Ge3STe2 [Cm] by GGA-PBEsol => incompressibility 44 GPa
glaserite-type K3NaCr2O8 by r²SCAN => mh* (ab plane) 4.7 m_0, c-axis hole effective mass 8.1 m_0
InAlNbTe5 [P21] by r2SCAN+rVV10 (remark: the magnetic order is undecided) => highest magnetic moment on any atom 0.69 μB, magnetisation μ0M 0.04 T, Fermi-level spin polarization magnitude 33 %, energy advantage of parallel spin alignment over the best alternative arrangement 0.0 meV per magnetic atom
Sr2Cu6Ge2P3 [I4/mmm, no. 139] by r²SCAN => minimum copper–phosphorus bond distance d_min 2.42 Å, minimum copper–germanium bond distance d_min 2.44 Å, minimum strontium–phosphorus bond distance d_min 3.15 Å
Pt6AuAl [P4/mmm, no. 123] by r²SCAN => interband ε2 at 0.5 eV 100, interband ε2 at 0.75 eV 63, interband ε2 at 1 eV 39, interband ε2 at 1.25 eV 31, interband ε2 at 1.5 eV 26, interband ε2 at 2 eV 23
RaPbCl6 [R-3, no. 148], on the lattice of RaSnCl6 by M05 => calculated min. direct gap 3.871 eV
LiCaBi [P-62m, no. 189] by r2SCAN+rVV10 => minimum lithium–bismuth bond distance d_min 2.94 Å, minimum calcium–bismuth bond distance d_min 3.25 Å
KPb2F5 [I4/mmm, no. 139] by rev-vdW-DF2 => isotropic shear modulus μ (Hill approximation) 17.18 GPa, Hill-averaged Young's modulus 42.88 GPa, elastic modulus C11 93.54 GPa, elastic modulus C12 25.66 GPa, elastic modulus C13 8.14 GPa